Calculated properties

[DFT-r2SCAN] monoclinic CeAcBeN3 in P21/m: electron density-of-states effective mass = 1.2 m₀, CB effective density of states at room temperature = 3.2e+19 per cm³, energy of the next conduction band above the lowest one = 0.22 eV, hole effective mass = 1.2 m₀, hole DOS mass m_dh = 2.6 m₀, 300 K effective density of valence-band states N_V = 1e+20 per cm³
[r²SCAN+rVV10] I4/mmm Ba4Sb2O(101) on C2/c Y2SiO5(11-1): ideal work of separation (W_sep) = 1.17 J m⁻², shortest interatomic distance across the interface = 2.48 Å, potential step due to the interface dipole = -0.24 eV
[DFT-r2SCAN] CaIr2Ge2 in I4/mmm, (105) surface: surface energy per unit area = 1.25 J m⁻²
[r²SCAN with HSE06 band edges] kesterite Cu2ZnGeS4 in I-4, Al on Zn's site, in the growth that favours it most: energy of defect formation with the Fermi level at the gap centre = 0.53 eV
[DFT-r2SCAN] K2B4O7 in P-1: a-axis lattice constant = 6.495 Å, unit cell dimension b = 9.594 Å, c-axis length = 10.392 Å
[PET-MAD-S 1.6 (machine-learned potential)] monoclinic ordered Si0.75Sn0.25 in C2/m: frequency of the lowest Γ-point optical mode (negative values denote imaginary frequencies) = 65.97 cm⁻¹
[DFT-PBEsol] monoclinic K4Pd2SO5 in Cm (remark: doubtful): average ε_∞ = 7.549, mean long-wavelength refractive index = 2.748
[DFT-r2SCAN] orthorhombic CsTiON in Pca21: modulus of the titanium nuclear quadrupole coupling e²Qq/h = 17.8 MHz, maximum titanium nuclear quadrupole resonance (NQR) frequency = 3.64 MHz, EFG V_zz (O) = -0.68 ×10²¹ V/m², η of the EFG at O = 0.97, modulus of the oxygen nuclear quadrupole coupling e²Qq/h = 0.422 MHz, maximum oxygen nuclear quadrupole resonance (NQR) frequency = 0.112 MHz